First-principles data

crystal & symmetry & system & functional & result \\
\hline
LaCo2Ge2 & I4/mmm & (103) surface, ending in Co over Ge & r²SCAN & Co surface-atom displacement along the outward normal, referenced to the slab center -0.34 Å \\
Ba$_{2}$Fe$_{2}$N$_{3}$ & #64 & (110) face, terminated by half a plane of N over Ba & r²SCAN & N surface-atom displacement along the outward normal, referenced to the slab center -0.70 Å \\
MgH$_{2}$Se$_{2}$O$_{8}$ & #14 & (010) face, terminated by half a plane of O over Se, O, half a plane of O, O, H, Mg, H, O, 2 O, O, Se, Se, O, 2 O and O & r²SCAN & O surface-atom displacement along the outward normal, referenced to the slab center -0.09 Å \\
InAlSb$_{2}$ & #115 & (001) face, terminated by half a plane of In over Sb & r2SCAN+rVV10 & In surface-atom displacement along the outward normal, referenced to the slab center -1.38 Å \\